First-principles data

DFT (PBEsol) gives CaCdOSe (space group P63mc) a bulk modulus B of 63 GPa.
MACE-MPA-0 (machine-learned potential) predicts that MgCoC4N4Se4 (space group I-4) has a bulk modulus B of 9 GPa.
DFT (r2SCAN) gives Co2Y3B2N3 (space group I4/mmm, No. 139) a bulk modulus B of 199 GPa.
r²SCAN+U gives Ba2BiCoO6 (space group I4/mmm) a bulk modulus B of 119 GPa.
DFT (r2SCAN) gives Al2AuIr2CrTi2 (space group P-4m2, No. 115) a bulk modulus B of 190 GPa.
r²SCAN+U predicts that WZn2O4 (space group C2/c, No. 15) has a bulk modulus B of 92 GPa.
DFT (r2SCAN) gives PtGdSbO6 (space group P312, No. 149) a bulk modulus B of 161 GPa.
r²SCAN+rVV10 predicts that MgLi4Si2 (space group R-3m, No. 166) has a bulk modulus B of 45 GPa.
Experimentally, HgTe (4-coordinated) has a bulk modulus of 42.3 GPa. rev-vdW-DF2 gives HgTe (space group Pnma, No. 62) a bulk modulus B of 21 GPa.
DFT (r2SCAN) gives foordite (Nb2SnO6) a bulk modulus B of 112 GPa.
DFT (r2SCAN) gives Sc6O5N (space group C2/m, No. 12) a bulk modulus B of 191 GPa.
DFT (r2SCAN) predicts that HfCu3Se4 (space group P-43m, No. 215) has a bulk modulus B of 33 GPa.
DFT (r2SCAN) predicts that ErCu2Si2 (space group I4/mmm) has a bulk modulus B of 129 GPa.
DFT (r2SCAN) gives Bi6PoO12 (space group R-3) a bulk modulus B of 68 GPa.
DFT (r2SCAN) predicts that Al4Co2O9 (space group P-3, No. 147) has a bulk modulus B of 264 GPa.
DFT (r2SCAN) predicts that ZrSr6O8 (space group Fm-3m, No. 225) has a bulk modulus B of 93 GPa.